DFT results

PbSnGe4Si10 in Amm2, No. 38
functional: r²SCAN
volume of the unit cell: 720.3 Å³
number of atoms in the cell: 32

CdTbCsSe3 in Cmcm, No. 63
functional: HSE06+D3
volume of the unit cell: 716.2 Å³
number of formula units Z: 4
volume per atom: 29.84 Å³

Sn2SeS3 in P-3m1
functional: PET-OMat-S+D3(BJ) (machine-learned potential)
volume of the unit cell: 282.9 Å³
number of formula units Z: 2

lanthanum orthoarsenate in I41/amd, No. 141
functional: MACE-MPA-0+D3(BJ) (machine-learned potential)
volume of the unit cell: 362.8 Å³
number of atoms in the cell: 24

GaNi8 in I4/mmm, No. 139
functional: GGA-PBEsol
volume of the unit cell (Z = 2): 191.3 Å³

Li4Ag2In in C2/m
functional: r2SCAN+rVV10
volume of the unit cell (Z = 2): 233.8 Å³
volume per atom: 16.70 Å³

BiCd2Cl in P-6m2, No. 187
functional: RPBE
volume of the unit cell (Z = 1): 141.7 Å³

GaCsSbH in P3m1, No. 156
functional: WC
volume of the unit cell: 110.2 Å³
number of formula units Z: 1

MnFe2Ni2 in R-3m
functional: r²SCAN
volume of the unit cell (hexagonal axes): 179.3 Å³
number of formula units Z: 3

BaMnSb2 in I4/mmm
functional: GGA-PBEsol
volume of the unit cell (16 atoms): 463.5 Å³

NbTa3O6 in P-1, No. 2
functional: GGA-PBEsol
volume of the unit cell: 269.4 Å³
number of formula units Z: 2
volume per atom: 13.47 Å³

Hf2GeSiO8 in Pm, No. 6
functional: GGA-PBEsol
volume of the unit cell: 125.7 Å³
number of formula units Z: 1
volume per atom: 10.47 Å³

ordered Hf4.5Zr2.5GeO16 in P-42m, No. 111
functional: HSE
volume of the unit cell (48 atoms): 524.2 Å³
volume per atom: 10.92 Å³

MgAu2SrGe in Imm2, No. 44
functional: rVV10
volume of the unit cell: 232.3 Å³
number of atoms in the cell: 10

perovskite lanthanum lutetium oxide
functional: r²SCAN
volume of the unit cell (Z = 4): 292.6 Å³

manganese thiochromite in Pm, No. 6
functional: r²SCAN
volume of the unit cell: 503.7 Å³
number of atoms in the cell: 28

AuRbSeSO8 in P1, No. 1
functional: LDA
volume of the unit cell (12 atoms): 170.8 Å³

SrGe in P21/m
functional: LDA
volume of the unit cell: 108.4 Å³
number of formula units Z: 2

B2 titanium nickelide
functional: revTPSS
volume of the unit cell: 26.30 Å³
number of formula units Z: 1

NiCuSe2 in P-1, No. 2
functional: r²SCAN
volume of the unit cell (Z = 2): 143.8 Å³
volume per atom: 17.98 Å³

Zn3Hg3SeS3Te2 in Cm, No. 8
functional: GGA-PBEsol
volume of the unit cell (Z = 2): 615.4 Å³

geikielite (magnesium titanium trioxide)
functional: rigid-ion Morse (force field)
volume of the unit cell (hexagonal axes, 30 atoms): 317.1 Å³

lead diselenide in I4/mcm, No. 140
functional: SevenNet-l3i5 (machine-learned potential)
volume of the unit cell: 335.1 Å³
number of atoms in the cell: 12

Pt2BaGe in P63/mmc, No. 194
functional: HSE
volume of the unit cell: 189.1 Å³
number of formula units Z: 2
volume per atom: 23.64 Å³

titanium aluminium carbide 312 in P63/mmc, No. 194
functional: BEEF-vdW
volume of the unit cell (Z = 2): 152.9 Å³

Ga4NP3 in Pmm2
functional: r2SCAN+SOC
volume of the unit cell: 141.7 Å³
number of atoms in the cell: 8
volume per atom: 17.72 Å³

Ga3SbAs2 in I-4m2
functional: PET-OMat-S (machine-learned potential)
volume of the unit cell (12 atoms): 310.0 Å³
volume per atom: 25.83 Å³

Sn3GaPt2Ca2 in Cm, No. 8
functional: GGA-PBEsol
volume of the unit cell: 342.4 Å³
number of atoms in the cell: 16

ordered Sc0.5Al0.5N in P3m1, No. 156
functional: GGA-PBE
volume of the unit cell: 50.17 Å³
number of atoms in the cell: 4

cubic barium metastannate in Pm-3m, No. 221
functional: GGA-PBE
volume of the unit cell: 73.49 Å³
number of formula units Z: 1

CaAg3Ga3 in P21/m
functional: GGA-PBEsol
volume of the unit cell: 256.8 Å³
number of formula units Z: 2
volume per atom: 18.34 Å³

AgY2Mg in Amm2, No. 38
functional: r²SCAN
volume of the unit cell: 210.3 Å³
number of atoms in the cell: 8
volume per atom: 26.28 Å³